Computed values

Q: What does r²SCAN give for tetragonal ScHfPt6 in #123?
A: The elastic constant (C11) is 338 GPa, the elastic constant (C12) is 180 GPa, the elastic constant (C13) is 184 GPa, the elastic constant (C33) is 336 GPa, the elastic constant (C44) is 131 GPa and the elastic constant (C66) is 130 GPa.

Q: What does r²SCAN give for TiRuZn4 in F-43m?
A: The elastic constant (C11) is 307 GPa, the elastic constant (C12) is 85.1 GPa and the elastic constant (C44) is 82.4 GPa.

Task: estimate the r²SCAN result for orthorhombic CaCu5P2 in #71.
Answer: elastic constant (C44) 25.2 GPa, elastic constant (C55) 55.5 GPa and elastic constant (C66) 57.2 GPa

Q: What does r²SCAN give for tetragonal ScRhIn5 in #123?
A: The elastic constant (C11) is 142 GPa, the elastic constant (C12) is 43.3 GPa, the elastic constant (C13) is 61.5 GPa, the elastic constant (C33) is 131 GPa, the elastic constant (C44) is 33.2 GPa and the elastic constant (C66) is 30.1 GPa.